First-principles data

[r²SCAN] Ba2 Eu1 O6 Ta1 [R-3, No. 148]: energy above hull (E_hull) = 0.0 meV per atom, cohesive energy per atom = 6.39 eV/atom, mass density = 7.56 g/cc, formation enthalpy with spin-orbit coupling = -3.274 eV/atom